Calculated properties

We ran Boltzmann equation in r2SCAN on orthorhombic Zn2VN3 (Cmc2_1) and found that its wave-like tunneling fraction of the lattice thermal conductivity at 300 K from the Boltzmann transport equation with r2SCAN is 0.66 %, its r2SCAN Boltzmann-transport lattice thermal conductivity anisotropy (highest/lowest direction) at 300 K is 1.06, its 300 K lattice thermal conductivity (LTC) in the lowest-κ direction from r2SCAN Boltzmann transport calculations is 27.05 W/m·K, its mean relative phonon linewidth at 300 K (BTE, r2SCAN) is 1.28 %, its κl,avg (300 K, phonon BTE, r2SCAN) is 27.65 W/m·K and its mean phonon thermal conductivity κph at 300 K and 20 nm grain size calculated with the r2SCAN functional is 4.3 W/m·K.
When monoclinic SrHfSi2O7 (C2) is calculated with DFT (r2SCAN) (remark: signs depend on the cell's orientation), the ionic contribution to the clamped EO tensor element r41 is 1.66 pm/V, the ionic contribution to the clamped EO tensor element r43 is -1.37 pm/V, the ionic contribution to the clamped EO tensor element r32 is -1.09 pm/V, the ionic contribution to the clamped EO tensor element r22 is 0.43 pm/V, the ionic contribution to the clamped EO tensor element r52 is 0.38 pm/V and the ionic contribution to the clamped EO tensor element r63 is 0.22 pm/V.
We ran r2SCAN+rVV10 with HSE06 band edges on ScNbO4(010) [P2/c] covered by SiO2(110) [I-42d] and found that its VBM of the film relative to the substrate is -0.56 eV and its CBM of the film relative to the substrate is 2.13 eV.
When monoclinic Sc4N2Se3 (C2/m) (600 K) is calculated with DFT (r2SCAN), the lattice heat conductivity is 2.5 W/m·K, the lattice thermal conductivity κl in the absence of isotopic disorder is 2.5 W/m·K, the lattice thermal conductivity at a grain size of 100 nm is 2.1 W/m·K, the phonon thermal diffusivity Dph is 1.2 mm²/s, the volumetric heat capacity at constant volume is 2.08 MJ/(m³ K) and the heat-capacity-weighted anharmonic linewidth (% of frequency) is 3.6.